DFT results

Task: estimate the r2SCAN result for hexagonal ZrS [P6₃/mmc, hexagonal].
Answer: principal EFG component V_zz at the Zr site -1.67 ×10²¹ V/m², EFG asymmetry parameter η at the Zr site 0.00, size of the Zr NMR quadrupolar coupling C_Q 7.11 MHz, highest ν_NQR(Zr) 2.13 MHz, principal EFG component V_zz at the S site 3.16 ×10²¹ V/m² and EFG asymmetry parameter η at the S site 0.00

Q: What does r2SCAN give for tetragonal NiPt₅Ag₂ [I4/mmm, tetragonal]?
A: The principal EFG component V_zz at the Ni site is 7.91 ×10²¹ V/m², the EFG asymmetry parameter η at the Ni site is 0.00, the size of the Ni NMR quadrupolar coupling C_Q is 31.0 MHz, the highest ν_NQR(Ni) is 15.5 MHz, the principal EFG component V_zz at the Ag site is -2.79 ×10²¹ V/m² and the EFG asymmetry parameter η at the Ag site is 0.00.